Simulation summary

[DFT-r2SCAN] ZnBa (space group No. 221): formation energy relative to the convex hull = 31 meV/atom, atomization energy per atom = 1.91 eV atom⁻¹, DOS at the Fermi level = 0.72 per eV per atom, bare Sommerfeld coefficient = 3.40 mJ/(mol K²), density = 4.96 g/cm³
[r2SCAN, quasi-harmonic to first order, at constant pressure, with the electrons' part, if any] AlTi4C2 (space group No. 63): Cp(300 K) from r2SCAN = 140.7 J/(mol K)
[DFT-r2SCAN] Ni2Pt (space group Pnma): formation energy relative to the convex hull = 6 meV/atom, atomization energy per atom = 5.09 eV atom⁻¹, DOS at the Fermi level = 1.12 per eV per atom, bare Sommerfeld coefficient = 7.95 mJ/(mol K²), density = 14.03 g/cm³, ΔEf with SOC = -0.093 eV atom⁻¹
[r2SCAN+rVV10] Ge5F12 (space group No. 14): molar heat capacity at constant volume at 50 K = 102 J/(mol K), molar heat capacity at constant volume at 100 K = 202 J/(mol K), molar heat capacity at constant volume at 200 K = 313 J/(mol K), molar heat capacity at constant volume at 298 K = 362 J/(mol K), molar heat capacity at constant volume at 600 K = 406 J/(mol K), molar heat capacity at constant volume at 1000 K = 416 J/(mol K)
[PBEsol+DMFT] BaVNiP2 (space group I-4m2): γ = 28.400 mJ/(mol K²)
[DFT-r2SCAN] ZnSi64 (space group P-43m): molar heat capacity at constant volume at 50 K = 150 J/(mol K), molar heat capacity at constant volume at 100 K = 488 J/(mol K), molar heat capacity at constant volume at 200 K = 1034 J/(mol K), molar heat capacity at constant volume at 298 K = 1294 J/(mol K), molar heat capacity at constant volume at 600 K = 1528 J/(mol K), molar heat capacity at constant volume at 1000 K = 1586 J/(mol K)
[DFT-r2SCAN] Zr2MgC (space group No. 194): formation energy relative to the convex hull = 29 meV/atom, atomization energy per atom = 5.71 eV atom⁻¹, DOS at the Fermi level = 0.72 per eV per atom, bare Sommerfeld coefficient = 6.76 mJ/(mol K²), density = 4.75 g/cm³
[DFT-r2SCAN] Y3RhPt2ZnIn2 (space group Amm2): formation energy relative to the convex hull = 12 meV/atom, atomization energy per atom = 4.93 eV atom⁻¹, DOS at the Fermi level = 0.68 per eV per atom, bare Sommerfeld coefficient = 14.40 mJ/(mol K²), density = 9.36 g/cm³, ΔEf with SOC = -0.987 eV atom⁻¹
[DFT-r2SCAN] Sr2Pt6BAs (space group I4mm): formation energy relative to the convex hull = 57 meV/atom, atomization energy per atom = 5.42 eV atom⁻¹, DOS at the Fermi level = 0.17 per eV per atom, bare Sommerfeld coefficient = 4.0 mJ/(mol K²), density = 13.05 g/cm³, ΔEf with SOC = -0.692 eV atom⁻¹
[DFT-r2SCAN] LiSm2OsO6 (space group P21/c): 50 K vibrational entropy = 16 J/(mol K), 100 K vibrational entropy = 55 J/(mol K), 200 K vibrational entropy = 137 J/(mol K), 298 K vibrational entropy = 207 J/(mol K), 600 K vibrational entropy = 359 J/(mol K), 1000 K vibrational entropy = 481 J/(mol K)
[DFT-r2SCAN] Sn4Mn4Nd3 (space group No. 71): formation energy relative to the convex hull = 0.0 meV/atom, DOS at the Fermi level = 0.52 per eV per atom, bare Sommerfeld coefficient = 13.6 mJ/(mol K²), density = 7.16 g/cm³, non-4f contribution to the total magnetic moment = 0.00 μB per formula unit, ΔEf with SOC = -0.540 eV atom⁻¹
[r2SCAN+rVV10] Na2HPO3·5H2O (space group No. 31): molar heat capacity at constant volume at 50 K = 53 J/(mol K), molar heat capacity at constant volume at 100 K = 130 J/(mol K), molar heat capacity at constant volume at 200 K = 222 J/(mol K), molar heat capacity at constant volume at 298 K = 282 J/(mol K), molar heat capacity at constant volume at 600 K = 381 J/(mol K), molar heat capacity at constant volume at 1000 K = 440 J/(mol K)
[DFT-r2SCAN] Yb5Co4Si14 (space group P21/c): formation energy relative to the convex hull = 29 meV/atom, atomization energy per atom = 4.63 eV atom⁻¹, DOS at the Fermi level = 0.73 per eV per atom, bare Sommerfeld coefficient = 39.8 mJ/(mol K²), density = 6.77 g/cm³, ΔEf with SOC = -0.548 eV atom⁻¹
[r2SCAN, harmonic] Ni3MnGe2 (space group No. 194): ratio of the frequencies just above and just below the lowest phonon gap in r2SCAN (1 for a gapless spectrum) = 1, zero-point energy EZP from r2SCAN phonons = 32.1 meV/atom, S_vib(298 K, r2SCAN) = 193.8 J/(mol K)
[DFT-r2SCAN] BaAuGa3 (space group I4mm): formation energy relative to the convex hull = 14 meV/atom, atomization energy per atom = 3.38 eV atom⁻¹, DOS at the Fermi level = 0.40 per eV per atom, bare Sommerfeld coefficient = 4.70 mJ/(mol K²), density = 7.98 g/cm³, ΔEf with SOC = -0.591 eV atom⁻¹
[PBEsol+DMFT] AgCuCo4 (space group No. 123), 1/1 superlattice: γ = 145.20 mJ/(mol K²)
[DFT-r2SCAN] CuGaSeS (space group Cc): 50 K vibrational entropy = 15.2 J/(mol K), 100 K vibrational entropy = 45.2 J/(mol K), 200 K vibrational entropy = 95.2 J/(mol K), 298 K vibrational entropy = 130.4 J/(mol K), 600 K vibrational entropy = 197.2 J/(mol K), 1000 K vibrational entropy = 247.6 J/(mol K)
[DFT-r2SCAN] Pu6PaO12 (space group No. 148): formation energy relative to the convex hull = 0.0 meV/atom, atomization energy per atom = 6.76 eV atom⁻¹, DOS at the Fermi level = 0.92 per eV per atom, bare Sommerfeld coefficient = 41.0 mJ/(mol K²), density = 10.74 g/cm³, ΔEf with SOC = -3.598 eV atom⁻¹
[DFT-r2SCAN] Au5Sn with 6 of 20 Au atoms replaced by Cu: relative formation volume = -4.25 %, energy of formation ΔEf = -0.0258 eV/atom, energy relative to competing phases = 0.0660 eV/atom
[r2SCAN+U] TaMnLaSrO6 (space group No. 7): molar heat capacity at constant volume at 50 K = 41 J/(mol K), molar heat capacity at constant volume at 100 K = 99 J/(mol K), molar heat capacity at constant volume at 200 K = 170 J/(mol K), molar heat capacity at constant volume at 298 K = 204 J/(mol K), molar heat capacity at constant volume at 600 K = 236 J/(mol K), molar heat capacity at constant volume at 1000 K = 244 J/(mol K)
[r2SCAN+rVV10] PtBa4I3 (space group No. 13): formation energy relative to the convex hull = 3 meV/atom, atomization energy per atom = 3.86 eV atom⁻¹, DOS at the Fermi level = 0.15 per eV per atom, bare Sommerfeld coefficient = 2.88 mJ/(mol K²), density = 5.47 g/cm³, ΔEf with SOC = -1.421 eV atom⁻¹
[r2SCAN+rVV10] SnBa2Te2S2 (space group No. 11): molar heat capacity at constant volume at 50 K = 86.8 J/(mol K), molar heat capacity at constant volume at 100 K = 130.9 J/(mol K), molar heat capacity at constant volume at 200 K = 158.9 J/(mol K), molar heat capacity at constant volume at 298 K = 166.6 J/(mol K), molar heat capacity at constant volume at 600 K = 172.9 J/(mol K), molar heat capacity at constant volume at 1000 K = 173.6 J/(mol K)
[DFT-r2SCAN] Al2Pd3Zr3 (space group No. 193): formation energy relative to the convex hull = 30 meV/atom, atomization energy per atom = 5.31 eV atom⁻¹, DOS at the Fermi level = 0.69 per eV per atom, bare Sommerfeld coefficient = 12.96 mJ/(mol K²), density = 7.51 g/cm³
[DFT-r2SCAN] Pt3Ge2Si2 (space group No. 12): formation energy relative to the convex hull = 67 meV/atom, atomization energy per atom = 5.35 eV atom⁻¹, DOS at the Fermi level = 0.25 per eV per atom, bare Sommerfeld coefficient = 4.06 mJ/(mol K²), density = 11.24 g/cm³, ΔEf with SOC = -0.454 eV atom⁻¹
[r2SCAN+rVV10] ordered SnTe0.8S0.2 (space group No. 139): formation energy relative to the convex hull = 56 meV/atom, atomization energy per atom = 3.32 eV atom⁻¹, DOS at the Fermi level = 0.05 per eV per atom, bare Sommerfeld coefficient = 0.22 mJ/(mol K²), density = 6.22 g/cm³, ΔEf with SOC = -0.262 eV atom⁻¹
[PBEsol+DMFT] Pt2V2Se5Te3 (space group No. 156): γ = 86.44 mJ/(mol K²)
[DFT-r2SCAN] La6Ga2C (space group P21/c): formation energy relative to the convex hull = 16 meV/atom, atomization energy per atom = 4.49 eV atom⁻¹, DOS at the Fermi level = 0.86 per eV per atom, bare Sommerfeld coefficient = 18.27 mJ/(mol K²), density = 6.09 g/cm³
[r2SCAN+rVV10] NdNaSe2 (space group No. 166): 50 K vibrational entropy = 19.2 J/(mol K), 100 K vibrational entropy = 59.6 J/(mol K), 200 K vibrational entropy = 118.8 J/(mol K), 298 K vibrational entropy = 156.4 J/(mol K), 600 K vibrational entropy = 225.2 J/(mol K), 1000 K vibrational entropy = 275.6 J/(mol K)
[DFT-r2SCAN] ZnBiO3 (space group No. 146): molar heat capacity at constant volume at 50 K = 23.5 J/(mol K), molar heat capacity at constant volume at 100 K = 53.5 J/(mol K), molar heat capacity at constant volume at 200 K = 89.0 J/(mol K), molar heat capacity at constant volume at 298 K = 105.0 J/(mol K), molar heat capacity at constant volume at 600 K = 119.0 J/(mol K), molar heat capacity at constant volume at 1000 K = 122.5 J/(mol K)
[PBEsol+DMFT] atokite (SnPd3), (111) biaxial strain, ε = +1.5%: γ = 1.416 mJ/(mol K²)
[DFT-r2SCAN] Au3Cu4Pd4 (space group No. 71): formation energy relative to the convex hull = 38 meV/atom, atomization energy per atom = 3.94 eV atom⁻¹, DOS at the Fermi level = 0.28 per eV per atom, bare Sommerfeld coefficient = 7.3 mJ/(mol K²), density = 13.25 g/cm³, ΔEf with SOC = -0.105 eV atom⁻¹
[PBEsol+DMFT] W2IrRh (space group P4/mmm): γ = 4.176 mJ/(mol K²)